Simulation summary

r2SCAN+U gives F$_6$Tl$_2$U in Immm, #71 a valence-band effective DOS at 300 K of 1.4e+20 cm^-3, an energy offset ΔE to the next same-spin valence band of 0.21 eV and an energy spacing ΔE between the α- and β-spin valence-band tops of 2.06 eV.
r2SCAN predicts that KGdHfO4 in P-421m has an atomic volume of 15.2 Å3/atom.
r2SCAN gives GdIrK$_2$O$_6$ in Fm$\bar{3}$m, #225 a reflectance at 450 nm of 35 %, a reflectance at 550 nm of 40 %, a reflectance at 633 nm of 32 % and a reflectance at 650 nm of 32 %.
r2SCAN predicts that Tb2Ni2Zn in Immm has a stiffness coefficient c$_{11}$ of 151 GPa, a stiffness coefficient c$_{12}$ of 73.1 GPa, a stiffness coefficient c$_{13}$ of 77.6 GPa, a stiffness coefficient c$_{22}$ of 137 GPa, a stiffness coefficient c$_{23}$ of 62.7 GPa and a stiffness coefficient c$_{33}$ of 139 GPa.
r2SCAN predicts that CaNiSi$_2$ in Cmcm, #63 has a compression modulus of 102 GPa.
HSE06 predicts that C$_{18}$H$_{14}$CuN$_8$O$_8$S$_2$ in P$\bar{1}$, #2 has a calculated band-gap energy of 2.75 eV.
r2SCAN+U predicts that FeLi$_4$O$_6$Ru in C2, #5 has a compression modulus of 108 GPa.
r2SCAN+U gives NiTeO2 in P1 an energy offset ΔE to the next same-spin valence band of 0.22 eV.
r2SCAN gives Ca$_3$Cu$_2$P$_4$Zn$_2$ in P$\bar{3}$m1, #164 (remark: without LO-TO splitting) an ω$_{max}$(Γ) of 322 cm-1.
r2SCAN+rVV10 gives AuO$_4$S in Pbca, #61 a G of 11.9 GPa, an E-modulus of 30.8 GPa, a lateral contraction ratio ν of 0.29, a crystal density of 5.63 g/cm³, a bulk modulus B of 24.4 GPa and a universal anisotropic index of 0.59.
r2SCAN+rVV10 with HSE06 band edges predicts that Sb2Te2Se on PtSTe (remark: this method failed a lab check: barrier for holes) has a VBO (PtSTe − Sb$_2$Te$_2$Se) of 0.139 eV.
r2SCAN predicts that LuCm3V4O16 in C222 has a calculated band gap including spin-orbit coupling of 1.88 eV.
r2SCAN+SOC gives B$_2$H$_8$Yb in Fddd, #70 a spin-orbit-induced spin splitting in the valence band of 0.00 meV, a spin-splitting parameter α of the valence band of 0.00 eV Å, a conduction-band spin splitting of 0.00 meV and a conduction-band spin-splitting coefficient α of 0.00 eV Å.
r2SCAN gives CoLaSc$_2$ in P4/mmm, #123 an interband part of Im ε(ω) at a photon energy of 3 eV of 11 and an interband part of Im ε(ω) at a photon energy of 5 eV of 5.8.
r2SCAN+rVV10 predicts that C$_{25}$H$_{28}$O$_4$ in P1, #1 has a stiffness coefficient c$_{24}$ of -1.8 GPa, a stiffness coefficient c$_{25}$ of -0.4 GPa, a stiffness coefficient c$_{26}$ of 0.4 GPa, a stiffness coefficient c$_{34}$ of -3.3 GPa, a stiffness coefficient c$_{35}$ of 0.5 GPa and a stiffness coefficient c$_{36}$ of -1.8 GPa.
r2SCAN gives MoVW$_2$ in Fm$\bar{3}$m, #225 an unscreened Drude plasma frequency ħω_p of 6.95 eV, a lowest bulk plasmon energy of 15.66 eV, a solar absorptance α$_s$ (opaque) of 36 %, a daylight transmission at 10 nm thickness of 18 % and an average interband contribution to Im(ε) in the 800–2500 nm range of 37.
r2SCAN shifted to the HSE06 gap gives CsFO$_3$U in P2$_1$/m, #11 a refractive index at 51° from [001] at a wavelength of 589 nm of 1.80, a refractive index at 589 nm in a direction 30° from the a axis of 1.91 and a n$_b$(589 nm) of 1.91.
r2SCAN gives Ga$_\text{Si}$ (site 4 of 6) in CGeSi$_2$ in Cm, #8 (with 16.7% gallium) a cell length a of 12.70 Å, a cell parameter along the b axis of 3.440 Å, a unit-cell parameter c of 8.730 Å, an average bond length at the dopant site (2 nearest neighbors) of 2.031 Å and a volume change per atom of 1.083 %.
r2SCAN+rVV10 predicts that C$_6$H$_{14}$AgClN$_2$O$_4$ in P2$_1$/m, #11 has a formation energy per atom of -0.21 eV/atom.
r2SCAN gives CoZn$_{15}$ in P$\bar{6}$m2, #187 an ω$_p$ of 5.78 eV, a root mean square (RMS) electron velocity on the Fermi surface of 8.61 ×10⁵ m/s, a figure of merit ρ$_{0λ}$ of 14.7 ×10⁻¹⁶ Ω m², a minimum plasma frequency of 5.76 eV, a Drude plasma energy (maximum over directions) of 5.81 eV and a product of resistivity and electron mean free path along the most favourable axis of 14.6 ×10⁻¹⁶ Ω m².
HSE06 (on a learned potential's structures, which DFT didn't relax again where its forces were small, with any size correction from that potential's own relaxations, and in HSE06's lattice) predicts that KYMnWO6 in P21 (remark: here with no correction for the supercell's size) has an activation energy for oxygen migration by the vacancy mechanism along the most favourable path, calculated with HSE06 of 0.98 eV.
PBEsol gives GeN$_4$SiZn$_2$ in I$\bar{4}$, #82 a compression modulus of 196 GPa.
r2SCAN+rVV10 gives P63/mmc Ti3Al(0001) on Fd-3m MgAl2O4(111) (remark: this method failed a lab check: work of separation) a work of separation per unit area of 2.99 J m⁻².
r2SCAN predicts that Ga$_2$N$_4$Sr$_3$ in Pnna, #52 has a magnetic moment of 0.00 μB/atom.
r2SCAN+rVV10 with HSE06 band edges predicts that scheelite-type HfGeO$_4$ (001) on top of tetragonal HgCdTe$_2$ (001) [zincblende (100)] has a VBO (HfGeO$_4$ − HgCdTe$_2$) of -3.94 eV and a CBO (HfGeO$_4$ − HgCdTe$_2$) of 1.87 eV.
HSE06 gives Al$_2$FeRh in P4/mmm, #123 a formation energy per atom of -0.61 eV/atom.
r2SCAN+rVV10 predicts that Li2PbGeBr6 in R3 has a calculated direct gap E$_g$,dir with spin-orbit coupling included of 2.66 eV.
GW (G₀W₀@r2SCAN) gives BaO$_7$Sr$_2$Ti$_2$ in I4/mmm, #139 a calculated band-gap energy of 3.66 eV.
r2SCAN+rVV10 predicts that Pb(001) on Pt-ended PtCoO2(0001) (delafossite structure) (remark: this method failed its lab check) has an interface separation energy of 3.67 J m⁻², a W$_{ad}$ (capped at 2γ_metal) of 0.93 J m⁻² and a wetting angle θ of 0 deg.
r2SCAN predicts that Sc2MnNi3 in Cmmm has an electronic density of states near the Fermi level (within about 0.2 eV) of 0.682 states/eV per atom, a spin polarization around the Fermi energy of -25.11 % and a max. atomic spin moment m$_s$ of 3.770 Bohr magnetons.
r2SCAN gives C$_2$H$_7$N$_3$O$_2$ in P$\bar{1}$, #2 (remark: doubtful: it includes the strain energy of another functional's geometry) a formation energy per atom of -0.23 eV/atom.
r2SCAN predicts that AuPdSc in Cmcm, #63 has a L* value of 70, an a* value of 7, a color parameter b* of -5 and a C* (CIELAB color) of 8.